First-principles data

Task: estimate the PBEsol+DMFT result for Co3HoB2 (P6/mmm) (+1.5% strain applied along the [11-20] axis).
Answer: Sommerfeld parameter γ 8.964 mJ/(mol K²)

Q: What does r2SCAN+rVV10 give for Sb2Se2S (R-3m)?
A: The phonon entropy Sph(50 K) is 36.5 J/(mol K), the phonon entropy Sph(100 K) is 90.0 J/(mol K), the phonon entropy Sph(200 K) is 165.0 J/(mol K), the phonon entropy Sph(298 K) is 212.5 J/(mol K), the phonon entropy Sph(600 K) is 298.0 J/(mol K) and the phonon entropy Sph(1000 K) is 361.5 J/(mol K).

Task: estimate the r²SCAN result for RuMg2Sc3 (Cmmm).
Answer: ΔE_hull 10 meV atom⁻¹, crystal binding energy relative to isolated atoms 3.92 eV per atom, total density of states (TDOS) at EF 0.38 per eV per atom, unrenormalized Sommerfeld coefficient γ0 5.40 mJ/(mol K²) and theoretical density 3.78 g cm⁻³

Q: What does PBEsol+DMFT give for MoTa4 (R-3m)?
A: The Sommerfeld parameter γ is 14.375 mJ/(mol K²).

Task: estimate the r²SCAN result for Au2GaAl3 (P-4m2).
Answer: ΔE_hull 5 meV atom⁻¹, crystal binding energy relative to isolated atoms 3.82 eV per atom, total density of states (TDOS) at EF 0.28 per eV per atom, unrenormalized Sommerfeld coefficient γ0 4.02 mJ/(mol K²), theoretical density 8.30 g cm⁻³ and ΔEf with SOC -0.457 eV per atom

Q: What does r²SCAN give for Zn6Pd3Sr2 (P-62m)?
A: The ΔE_hull is 79 meV atom⁻¹, the crystal binding energy relative to isolated atoms is 2.67 eV per atom, the total density of states (TDOS) at EF is 0.39 per eV per atom, the unrenormalized Sommerfeld coefficient γ0 is 10.0 mJ/(mol K²) and the theoretical density is 6.83 g cm⁻³.

Task: estimate the r2SCAN, harmonic, at constant volume result for NiAs-type titanium monoantimonide (TiSb).
Answer: harmonic phonon specific heat Cph at 298 K using the r2SCAN functional 47.0 J/(mol K)

Q: What does PBEsol+DMFT give for the (010) surface of W2CoNi (C2/m) (6.9 Å film)?
A: The Sommerfeld parameter γ is 18.164 mJ/(mol K²).